1. Cu$_{3}$In$_{2}$O$_{16}$P$_{4}$ (P2$_{1}$/c, monoclinic): r²SCAN vibrational Helmholtz energy A$_{vib}$ at 50 K 87 meV per atom, vibrational Helmholtz energy A$_{vib}$ at 100 K 86 meV per atom, vibrational Helmholtz energy A$_{vib}$ at 200 K 77 meV per atom, vibrational Helmholtz energy A$_{vib}$ at 298 K 63 meV per atom, vibrational Helmholtz energy A$_{vib}$ at 600 K -14 meV per atom, vibrational Helmholtz energy A$_{vib}$ at 1000 K -167 meV per atom
2. RuPt$_{3}$ intermetallic (P4/mmm, tetragonal): PBEsol density of states N(E) averaged over approximately E$_{F}$ ± 0.2 eV 1.296 states/eV per atom, mean Fermi velocity ⟨v$_{F}$⟩ 3.658 10⁵ m/s, direction-averaged Drude plasma frequency 7.077 eV, in-plane Drude plasma frequency 7.573 eV, c-axis Drude plasma frequency 5.962 eV, orientationally averaged ρλ figure of merit 5.288 10⁻¹⁶ Ω m²
3. NbO(PO4) (Pnma): r²SCAN shifted to the HSE06 gap lowest photon energy with direct absorption coefficient α$_{dir}$ ≥ 1 μm⁻¹ 4.96 eV, calculated blueshift of the absorption onset from the bandgap 0.11 eV, lowest photon energy with direct absorption coefficient α$_{dir}$ ≥ 10 μm⁻¹ 5.29 eV, direct-transition absorption coefficient α(589 nm) 0.00 per μm, η$_{max}$ of an ideal 0.5 μm thick solar cell (direct transitions only) 0.0 %
4. C$_{9}$H$_{16}$B$_{9}$NO (P$\bar{1}$, triclinic): r²SCAN+rVV10 energy separation between the two highest valence bands 0.00 eV
5. Cs$_{2}$NaLi$_{2}$I$_{5}$ (cesium sodium lithium iodide) (C2/m, monoclinic): r²SCAN+rVV10 shifted to the HSE06 gap long-wavelength index of refraction 1.81, optical dielectric constant 3.28, n(589 nm) 1.86, long-wavelength birefringence 0.007, double refraction for 589 nm light 0.008, Abbe no. 27
6. Sc2RuZn3 (P63/mmc), (21-30) surface: r²SCAN γ$_{surf}$ 1.5 J m-2
7. Cd2Si(P2O7)2 (C2/c): r²SCAN effective mass of electrons at an angle of 10° to the crystallographic c axis 0.55 m_e, effective electron mass in the b direction 0.56 m_e, electron effective mass at 10° from the normal to the bc plane 0.63 m_e
8. hexagonal Ti$_{2}$InN (0001) deposited on cubic ZrRh$_{3}$ (111): r²SCAN+rVV10 work of separation 5.22 J m-2, minimum interfacial distance 2.42 Å, Φ(Ti$_{2}$InN) − Φ(ZrRh$_{3}$) 0.406 eV
9. SrPtSn$_{2}$ intermetallic (Cmcm, orthorhombic): r²SCAN NN Pt–Sn separation 2.63 Å, NN Sr–Sn separation 3.54 Å
10. Mn2Pt2O7 (Fd-3m): r²SCAN+U imaginary dielectric function ε$_{2}$ (interband only) at 3 eV 1.2, imaginary dielectric function ε$_{2}$ (interband only) at 5 eV 8.7
11. hexagonal MoTe$_{2}$ (0001) contacted by cubic Ir (111): r²SCAN+rVV10 with HSE06 band edges (remark: this method failed a lab check: a barrier's change between two metals on one substrate) E$_{c}$ − E$_{F}$ at the interface 0.444 eV, E$_{F}$ − E$_{v}$ at the interface 0.765 eV
12. Sr$_{2}$FeAuO$_{6}$ (strontium iron gold oxide) (C2/m, monoclinic): r²SCAN+U shifted to the HSE06 gap 589 nm refractive index along an indicatrix axis inclined at 25° to a 3.23, refractive index for 589 nm light polarised parallel to the b-axis 3.27, RI at 589 nm (10° from the c axis) 3.33